r²SCAN predicts that Ru$_2$Zn$_2$P (ruthenium zinc phosphide) (space group P4/mbm) has an absorption of a small sphere in water (400 to 700 nm) of 16 μm²/μm³ and an absorption of a small sphere in water (700 to 1350 nm) of 3.5 μm²/μm³.